First-principles data

YAgSe2 (space group P-3m1), element: Ag by PBEsol, harmonic → 1D u_rms (Ag, 298 K, PBEsol) 0.153 Å